At the DFT-r2SCAN level, hexagonal CoS (cobalt monosulfide) [P6_3/m] (remark: The state that began with all its spins parallel has moments of quite other sizes, and lies 33 meV per spin above this order in r2SCAN, which is far less than in the model. So its spins don't follow the model, and none of these values can be relied on) shows a Neel temperature of 397 K, a mean field temperature of 571 K, a Curie Weiss temperature of -829 K, a magnon bandwidth of 203 meV and a fastest magnon speed of 73 km/s. Experimentally, CoS (P63/mmc) has a Néel temperature of 358 K and a Curie-Weiss temperature of -632 K.